Au$_3$BiSb in P-1 by r2SCAN -> n(Sb 5s) per atom summed over filled states 1.9, E$_F$-referenced center of mass of the occupied Sb 5s partial DOS -9.19 eV, n(Sb 5p) per atom summed over filled states 3.4, E$_F$-referenced center of mass of the occupied Sb 5p partial DOS -3.64 eV
NNaTl in C2/m by r2SCAN -> free-carrier plasma energy without interband screening 4.05 eV, lowest principal unscreened plasma frequency 2.44 eV, ħω of the lowest plasmon 7.61 eV, −Re(ε)/Im(ε) at a wavelength of 633 nm 0.75, solar energy absorption of an opaque layer 37 %
AgCa$_2$ in I4/mcm by SG4 -> density of states N(E) averaged over approximately E$_F$ ± 0.4 eV 0.778 states/eV per atom
Tl(0001) deposited on CaCO$_3$(10−14) (calcite type) by r2SCAN+rVV10 (remark: this method failed a lab check: a work of adhesion's change between two substrates) -> ideal work of separation (W$_{sep}$) 0.34 J/m2, min(W$_{sep}$, 2γ_metal) 0.34 J/m2, equilibrium wetting angle θ$_{eq}$ 106 deg
Cu$_2$MgSe$_4$Sn in P-42m by r2SCAN -> EFG V$_{zz}$ (Cu) 1.83 ×10²¹ V/m², electric field gradient asymmetry η at the copper nucleus 0.38, magnitude of C$_Q$(Cu) 9.72 MHz, frequency of the uppermost Cu NQR line 4.97 MHz, EFG V$_{zz}$ (Mg) 0.07 ×10²¹ V/m², electric field gradient asymmetry η at the magnesium nucleus 0.00
Co$_2$ZnZr$_8$ in C2/m by r2SCAN -> enthalpy of formation -0.1 eV atom⁻¹
HfSiTe in P4/nmm, holes by HSE06 + SOC -> S at carrier concentration 1e+18 cm⁻³ and T = 900 K -3 μV/K, S at carrier concentration 1e+19 cm⁻³ and T = 900 K -3 μV/K, S at carrier concentration 1e+21 cm⁻³ and T = 900 K -1 μV/K
SbScV in Pnma by r2SCAN (remark: The state that began with all its spins parallel has lost its moments, and lies 143 meV per spin above this order in r2SCAN, which is far less than parallel spins do in the model. So its spins don't follow the model, and none of these values can be relied on) -> T$_{MFA}$ 1460 K, Weiss temperature θ$_W$ -1410 K, magnon band width 335 meV